Simulation summary

Calculations on L12 Ir3Nb with r2SCAN yield an average energy of a set of vacancies of 2.82 eV.

With r2SCAN, we obtain for CoFe4 (No. 139) a wavelength of the reflectance dip of 440 nm and a R_min at the reflectivity dip of 50 %.

Calculations on Al4GaAu3Sr2 (No. 115) with r2SCAN yield a reflectance (λ = 450 nm) of 55 %, a reflectance (λ = 550 nm) of 63 %, a reflectance (λ = 633 nm) of 70 % and a reflectance (λ = 650 nm) of 71 %.

Calculations on Sr2SnS3F2 (Pnma) with r2SCAN yield an incompressibility of 50 GPa.

Calculations on FeCo8 (I4/mmm) with MEAM (force field) yield an atomic volume of 11.2 Å³/atom.

Calculations on RuCaBa2O6 (No. 225) with r2SCAN yield a Ba-5d N(EF) per eV per Ba atom of 0.12, a Ca-3d N(EF) per eV per Ca atom of 0.043, a Ru-4d N(EF) per eV per Ru atom of 2.31 and an O-2p N(EF) per eV per O atom of 0.54.

With r2SCAN+rVV10, we obtain for Lu(ClO4)3·3H2O (No. 2) a Lu-site Vzz of 12.8 ×10²¹ V/m², an EFG asymmetry (Lu) of 0.86, an unsigned quadrupole coupling constant (QCC) of Lu of 1079 MHz and a frequency of the uppermost Lu NQR line of 213 MHz.

With r2SCAN + spin-orbit coupling, we obtain for conduction-band electrons in In2SrP2 (No. 194) (remark: The undoped crystal's own electrons and holes change the coefficient by 10 μV/K or more up to 10¹⁸ per cm³ at 900 K, and the second set's often at heavier doping and lower temperature too. Those values hang on the gap, and on giving electrons and holes the same relaxation time. r2SCAN usually makes a gap too narrow. HSE06 gives these bands a gap of 1.03 eV) a thermoelectric power at 600 K and a carrier density of 1e+18 cm⁻³ of -482 μV K⁻¹, a thermoelectric power at 600 K and a carrier density of 1e+19 cm⁻³ of -322 μV K⁻¹, a thermoelectric power at 600 K and a carrier density of 1e+20 cm⁻³ of -226 μV K⁻¹ and a thermoelectric power at 600 K and a carrier density of 1e+21 cm⁻³ of -98 μV K⁻¹.